Computed values

Bi2O2Te0.5Se0.5 [I4/mmm], random alloy / HSE06 (remark: The cell didn't keep the structure that is given, since the atoms of one kind of site moved 0.09 Å together, so its values are those of a distorted form) / energy gap to the conduction band edge at the zone-boundary point k = (0.5, 0.5, 0): 1.07 eV
MoSe1.778S0.222 [P63/mmc], random solid solution / HSE06 / K-valley conduction band energy relative to the VBM: 1.54 eV
Cu2SiSe1.125S1.875 [Cc], random solid solution / HSE06 / energy gap to the conduction band edge at the zone-boundary point k = (0, 1, 0): 2.21 eV / band gap from the valence band maximum to the conduction band edge near k = (0.6, 0, −0.59): 2.34 eV / energy gap to the conduction band edge at the zone-boundary point k = (0.5, 0.5, −0.5): 2.37 eV
Cu2CdGeTe2Se2 [I-42m], random solid solution / HSE06 / energy gap to the conduction band edge at the zone-boundary point k = (0.5, 0.5, 0): 0.95 eV
CuGa0.125B0.875Se2 [I-42d], random alloy / HSE06 / band gap from the valence band maximum to the conduction band edge near k = (0.23, 0, 1): 2.61 eV